Calculated properties

AlTi4N5 (P4/nmm, tetragonal); r²SCAN; total magnetic moment 0.00 μB/formula unit